DFT results

## Mg13Ga2 (P-1, triclinic)
r²SCAN results
distance to the convex hull: 60 meV/atom
E_coh: 1.87 eV per atom
DOS(E_F): 0.36 per eV per atom
bare Sommerfeld coefficient: 12.8 mJ/(mol K²)
density: 2.30 g/cc

## zinc-blende ZnS (F-43m)
r²SCAN+rVV10, harmonic results
maximum phonon wavenumber at the r2SCAN level: 347 cm^-1
entropy of lattice vibrations at 298 K at the r2SCAN level: 58.0 J/(mol K)
phonon ω_min (r2SCAN, negative if imaginary, else 0): 0 cm^-1
one-dimensional root-mean-square displacement of zinc at 0 K from dispersion-corrected r2SCAN: 0.04702 angstrom
average vibrational frequency of Zn (r2SCAN): 153 cm^-1
zinc mean force constant ⟨F⟩ calculated with r2SCAN: 116 N/m
lab value: standard entropy 57.7 J/(mol K) (298 K, more stable of two crystalline forms)